Computed values

ZnAlON (space group Pmc2₁); r²SCAN (remark: signs depend on the cell's orientation); second harmonic generation (SHG) coefficient d33 -3.72 pm/V; second harmonic generation (SHG) coefficient d32 1.33 pm/V; second harmonic generation (SHG) coefficient d31 0.03 pm/V